Crystal	Symmetry	Theory	Remark	Bulk modulus divided by modulus of rigidity	Longitudinal wave velocity [km/s]	Transverse sound velocity [km/s]	Average acoustic velocity [km/s]	T_Debye [K]	Minimal lattice thermal conductivity (k_min) [W/(m K)]
ZrTa2Te6	C2/m	r2SCAN+rVV10	metallic, and in good metals electrons carry most of the heat	1.43	2.79	1.68	1.86	181	0.37
VCrNiIr	Pmmm	DFT (r2SCAN)	metallic, and in good metals electrons carry most of the heat	1.89	5.54	3.09	3.44	439	1.2
BaLaMnTe4	P21/m	r2SCAN+rVV10	-	1.90	3.20	1.78	1.98	183	0.36
Ca3Ni3Al	Cmcm	DFT (r2SCAN)	metallic, and in good metals electrons carry most of the heat	2.07	5.09	2.76	3.08	337	0.80
Cu3RhF9	Cc	DFT (r2SCAN)	-	2.37	3.62	1.88	2.10	269	0.76
In2AlCrS6	C2/c	DFT (r2SCAN)	-	2.27	5.43	2.86	3.20	346	0.82
BaPt4Sn12	Im-3	DFT (r2SCAN)	metallic, and in good metals electrons carry most of the heat	4.49	3.45	1.43	1.62	164	0.41
Cu5Zn4In	P4/mmm	DFT (r2SCAN)	metallic, and in good metals electrons carry most of the heat	3.01	4.55	2.18	2.46	309	0.89